| crystal | space group | functional | result |
|---|---|---|---|
| V2TeSe3 | P-6m2 | r²SCAN+rVV10 | N_3d(EF) of V in states/(eV·V atom) 0.27; N_5s(EF) of Te in states/(eV·Te atom) 0.00; N_5p(EF) of Te in states/(eV·Te atom) 0.082; N_4p(EF) of Se in states/(eV·Se atom) 0.012 |
| CaMn3P2 | C2/m | DFT (r2SCAN) | N_3d(EF) of Ca in states/(eV·Ca atom) 0.17; N_3d(EF) of Mn in states/(eV·Mn atom) 0.40; N_3p(EF) of P in states/(eV·P atom) 0.070 |
| barium strontium tin oxide Ba₂SrSnO | Imma, #74 | r²SCAN+rVV10 | N_5d(EF) of Ba in states/(eV·Ba atom) 0.020; N_4d(EF) of Sr in states/(eV·Sr atom) 0.011; N_5s(EF) of Sn in states/(eV·Sn atom) 0.00; N_5p(EF) of Sn in states/(eV·Sn atom) 0.022; N_2p(EF) of O in states/(eV·O atom) 0.00 |
| Y-Pd-Pt-Zn compound YPdPtZn | R3m, #160 | DFT (r2SCAN) | N_4d(EF) of Y in states/(eV·Y atom) 0.64; N_4d(EF) of Pd in states/(eV·Pd atom) 0.13; N_5d(EF) of Pt in states/(eV·Pt atom) 0.17; N_3d(EF) of Zn in states/(eV·Zn atom) 0.010 |
| Cr-Ni-Rh compound CrNi₆Rh | P-6m2, #187 | DFT (r2SCAN) | N_3d(EF) of Cr in states/(eV·Cr atom) 1.43; N_3d(EF) of Ni in states/(eV·Ni atom) 0.92; N_4d(EF) of Rh in states/(eV·Rh atom) 0.94 |
| barium calcium lanthanum telluride Ba₃CaLa₂Te₆ | C2/m, #12 | r²SCAN+rVV10 | N_5d(EF) of Ba in states/(eV·Ba atom) 0.54; N_3d(EF) of Ca in states/(eV·Ca atom) 0.23; N_5d(EF) of La in states/(eV·La atom) 1.02; N_4f(EF) of La in states/(eV·La atom) 0.15; N_5s(EF) of Te in states/(eV·Te atom) 0.002; N_5p(EF) of Te in states/(eV·Te atom) 0.047 |
| RbRhIrSb2 | I-4m2 | r²SCAN+rVV10 | N_4d(EF) of Rh in states/(eV·Rh atom) 0.27; N_5d(EF) of Ir in states/(eV·Ir atom) 0.29; N_5s(EF) of Sb in states/(eV·Sb atom) 0.010; N_5p(EF) of Sb in states/(eV·Sb atom) 0.34 |
| CaZn2GaGe | Imm2 | DFT (r2SCAN) | N_3d(EF) of Ca in states/(eV·Ca atom) 0.21; N_3d(EF) of Zn in states/(eV·Zn atom) 0.008; N_4s(EF) of Ga in states/(eV·Ga atom) 0.049; N_4p(EF) of Ga in states/(eV·Ga atom) 0.19; N_4s(EF) of Ge in states/(eV·Ge atom) 0.014; N_4p(EF) of Ge in states/(eV·Ge atom) 0.17 |
| Sr4YS5 | I4/m | r²SCAN+rVV10 | N_4d(EF) of Sr in states/(eV·Sr atom) 0.32; N_4d(EF) of Y in states/(eV·Y atom) 0.88; N_3p(EF) of S in states/(eV·S atom) 0.034 |
| chromium iron phosphide CrFe₃P₄ | Pm, #6 | DFT (r2SCAN) | N_3d(EF) of Cr in states/(eV·Cr atom) 0.76; N_3d(EF) of Fe in states/(eV·Fe atom) 0.61; N_3p(EF) of P in states/(eV·P atom) 0.078 |
| Ba7Ru4O15Br2 | R-3m | DFT (r2SCAN) | N_5d(EF) of Ba in states/(eV·Ba atom) 0.007; N_4d(EF) of Ru in states/(eV·Ru atom) 0.37; N_2p(EF) of O in states/(eV·O atom) 0.043; N_4p(EF) of Br in states/(eV·Br atom) 0.00 |
| Nb₂TeSe₈ | I422, #97 | r²SCAN+rVV10 | N_4d(EF) of Nb in states/(eV·Nb atom) 0.24; N_5s(EF) of Te in states/(eV·Te atom) 0.001; N_5p(EF) of Te in states/(eV·Te atom) 0.14; N_4p(EF) of Se in states/(eV·Se atom) 0.065 |